DFT results

r²SCAN run on InNiTi (space group P63/mmc) (remark: metallic, and in good metals electrons carry most of the heat) finished: electronic part of the thermal conductivity at room temperature derived from the electrical resistivity via the W–F law = 19 W m⁻¹ K⁻¹, ratio of bulk modulus to shear modulus = 2.29, longitudinal speed of sound = 5.27 km/s, transverse acoustic velocity = 2.77 km/s, Debye sound velocity vD = 3.10 km/s, Debye temperature θD = 369 K, amorphous limit of the lattice thermal conductivity = 0.96 W m⁻¹ K⁻¹
r²SCAN run on PdRhY2 (space group Fm-3m) (remark: metallic, and in good metals electrons carry most of the heat) finished: electronic part of the thermal conductivity at room temperature derived from the electrical resistivity via the W–F law = 89 W m⁻¹ K⁻¹, ratio of bulk modulus to shear modulus = 2.98, longitudinal speed of sound = 4.45 km/s, transverse acoustic velocity = 2.14 km/s, Debye sound velocity vD = 2.41 km/s, Debye temperature θD = 261 K, amorphous limit of the lattice thermal conductivity = 0.65 W m⁻¹ K⁻¹
r²SCAN run on La2Cu7Ga3 (space group P2/m) (remark: metallic, and in good metals electrons carry most of the heat) finished: electronic part of the thermal conductivity at room temperature derived from the electrical resistivity via the W–F law = 32 W m⁻¹ K⁻¹, ratio of bulk modulus to shear modulus = 2.25, longitudinal speed of sound = 4.58 km/s, transverse acoustic velocity = 2.42 km/s, Debye sound velocity vD = 2.71 km/s, Debye temperature θD = 317 K, amorphous limit of the lattice thermal conductivity = 0.81 W m⁻¹ K⁻¹
r²SCAN run on CZn3Zr3 (space group Fd-3m) (remark: metallic, and in good metals electrons carry most of the heat) finished: electronic part of the thermal conductivity at room temperature derived from the electrical resistivity via the W–F law = 3.2 W m⁻¹ K⁻¹, ratio of bulk modulus to shear modulus = 1.60, longitudinal speed of sound = 5.88 km/s, transverse acoustic velocity = 3.43 km/s, Debye sound velocity vD = 3.81 km/s, Debye temperature θD = 449 K, amorphous limit of the lattice thermal conductivity = 1.1 W m⁻¹ K⁻¹
r²SCAN run on AsNTi2 (space group R3m) (remark: metallic, and in good metals electrons carry most of the heat) finished: electronic part of the thermal conductivity at room temperature derived from the electrical resistivity via the W–F law = 31 W m⁻¹ K⁻¹, ratio of bulk modulus to shear modulus = 1.49, longitudinal speed of sound = 7.78 km/s, transverse acoustic velocity = 4.63 km/s, Debye sound velocity vD = 5.12 km/s, Debye temperature θD = 652 K, amorphous limit of the lattice thermal conductivity = 1.7 W m⁻¹ K⁻¹
r²SCAN run on Ge3NZr5 (space group P63/mcm) (remark: metallic, and in good metals electrons carry most of the heat) finished: electronic part of the thermal conductivity at room temperature derived from the electrical resistivity via the W–F law = 11 W m⁻¹ K⁻¹, ratio of bulk modulus to shear modulus = 1.53, longitudinal speed of sound = 6.24 km/s, transverse acoustic velocity = 3.69 km/s, Debye sound velocity vD = 4.08 km/s, Debye temperature θD = 469 K, amorphous limit of the lattice thermal conductivity = 1.1 W m⁻¹ K⁻¹
r²SCAN run on SbSnV6 (space group Pm-3) (remark: metallic, and in good metals electrons carry most of the heat) finished: electronic part of the thermal conductivity at room temperature derived from the electrical resistivity via the W–F law = 7.3 W m⁻¹ K⁻¹, ratio of bulk modulus to shear modulus = 2.65, longitudinal speed of sound = 5.98 km/s, transverse acoustic velocity = 3.00 km/s, Debye sound velocity vD = 3.36 km/s, Debye temperature θD = 407 K, amorphous limit of the lattice thermal conductivity = 1.1 W m⁻¹ K⁻¹
r²SCAN run on AgAl7Ca2 (space group P-4m2) (remark: metallic, and in good metals electrons carry most of the heat) finished: electronic part of the thermal conductivity at room temperature derived from the electrical resistivity via the W–F law = 51 W m⁻¹ K⁻¹, ratio of bulk modulus to shear modulus = 1.69, longitudinal speed of sound = 6.17 km/s, transverse acoustic velocity = 3.55 km/s, Debye sound velocity vD = 3.94 km/s, Debye temperature θD = 427 K, amorphous limit of the lattice thermal conductivity = 0.98 W m⁻¹ K⁻¹